| Compound | Space group | Functional | Result |
|---|---|---|---|
| 1T-palladium diselenide | No. 164 | HSEsol | volume of the unit cell 57.38 Å³; number of formula units Z 1; volume per atom 19.13 Å³ |
| barium thioaluminate | No. 40 | r2SCAN+rVV10 | volume of the unit cell 704.5 Å³; number of formula units Z 4 |